DFT results

According to PBE, LiYRh₂ intermetallic (space group Fm3̄m, #225) has a net moment of 0.00 μB per atom.